First-principles data

Q: What does r²SCAN give for the Mössbauer hyperfine parameters of 121Sb in holmium platinum antimonide (HoPtSb) [F$\bar{4}$3m, #216]?
A: The Sb isomer shift δ (vs. InSb) is 1.59 mm/s and the Sb quadrupole coupling constant is 0.00 mm/s.